- NbHf3CN2 (I4mm): MACE-MPA-0 (machine-learned potential) c44 120.6 GPa, ν (Hill average) 0.271, polycrystalline P-wave velocity 5.814 km s⁻¹, S-wave velocity of the polycrystalline material 3.257 km s⁻¹, θD from elastic constants 456.9 K
- Pb2STe (P4/mmm): GGA-PBEsol c44 15.43 GPa, ν (Hill average) 0.258, polycrystalline P-wave velocity 3.331 km s⁻¹, S-wave velocity of the polycrystalline material 1.902 km s⁻¹, θD from elastic constants 203.0 K
- InCr2 (I4/mmm): PET-OMat-S (machine-learned potential) c44 85.29 GPa, ν (Hill average) 0.191, polycrystalline P-wave velocity 4.604 km s⁻¹, S-wave velocity of the polycrystalline material 2.846 km s⁻¹, θD from elastic constants 380.5 K
- Ni3PtCo2 (P3m1): EAM (force field) c44 58.75 GPa, ν (Hill average) 0.340, polycrystalline P-wave velocity 4.757 km s⁻¹, S-wave velocity of the polycrystalline material 2.342 km s⁻¹, θD from elastic constants 345.6 K
- CaCoCu2O4 (P4/mmm): r²SCAN (remark: doubtful) c44 9.94 GPa, ν (Hill average) 0.348
- GaRh2Ir4Mo (P4/mmm): PET-MAD-S 1.6 (machine-learned potential) c44 194.8 GPa, highest Γ-point phonon frequency of the simulation cell 212.7 1/cm, E_mix (ref. MoRh6Ga and MoIr6Ga, both P4/mmm) -17.00 meV atom⁻¹, ν (Hill average) 0.268, polycrystalline P-wave velocity 5.302 km s⁻¹, S-wave velocity of the polycrystalline material 2.986 km s⁻¹
- In2LiSbS2 (I-4m2): GGA-PBEsol c44 23.59 GPa, ν (Hill average) 0.306, polycrystalline P-wave velocity 3.648 km s⁻¹, S-wave velocity of the polycrystalline material 1.929 km s⁻¹, θD from elastic constants 217.0 K
- HfZr4SiN2 (P-6m2), on the lattice of Ti4HfSiN2: SevenNet-0 (machine-learned potential) c44 46.30 GPa, ν (Hill average) 0.439, polycrystalline P-wave velocity 5.511 km s⁻¹, S-wave velocity of the polycrystalline material 1.815 km s⁻¹, θD from elastic constants 254.4 K
- Ga3InP3Sb (P3m1): PET-MAD-S 1.6 (machine-learned potential) c44 31.48 GPa, ν (Hill average) 0.263, empirically estimated Vickers hardness 5.586 GPa, polycrystalline P-wave velocity 4.937 km s⁻¹, S-wave velocity of the polycrystalline material 2.798 km s⁻¹, θD from elastic constants 322.6 K
- Cu7Cr (Fm-3m): HSE c44 78.01 GPa, maximum local spin moment 3.889 Bohr magnetons, ν (Hill average) 0.317, polycrystalline P-wave velocity 4.700 km s⁻¹, S-wave velocity of the polycrystalline material 2.434 km s⁻¹, θD from elastic constants 348.8 K
- Ba3ZnP2O (P4/mmm): SevenNet-l3i5 (machine-learned potential) c44 7.58 GPa, ν (Hill average) 0.340
- AuLi2As (P63/mmc): PET-OMat-S (machine-learned potential) c44 15.27 GPa, ν (Hill average) 0.295, polycrystalline P-wave velocity 3.451 km s⁻¹, S-wave velocity of the polycrystalline material 1.860 km s⁻¹, θD from elastic constants 239.7 K
- Mo3Si2 (P4/mbm): PET-OMat-S (machine-learned potential) c44 122.8 GPa, ν (Hill average) 0.355, polycrystalline P-wave velocity 6.233 km s⁻¹, S-wave velocity of the polycrystalline material 2.955 km s⁻¹, θD from elastic constants 406.4 K
- VZrHfN3 (P3m1): PET-OMat-S (machine-learned potential) (remark: not the ground state) c44 167.4 GPa, ν (Hill average) 0.262, polycrystalline P-wave velocity 6.676 km s⁻¹, S-wave velocity of the polycrystalline material 3.792 km s⁻¹, θD from elastic constants 564.9 K
- TiNb2Pt4Al (R-3m): HSE (remark: doubtful: the cell is unstable against strain in DFT) c44 28.67 GPa, ν (Hill average) 0.411, polycrystalline P-wave velocity 4.354 km s⁻¹, S-wave velocity of the polycrystalline material 1.689 km s⁻¹, θD from elastic constants 226.6 K
- Zn2HgSSe2 (P3m1): GGA-PBEsol c44 20.48 GPa, ν (Hill average) 0.337, polycrystalline P-wave velocity 3.843 km s⁻¹, S-wave velocity of the polycrystalline material 1.906 km s⁻¹, θD from elastic constants 223.2 K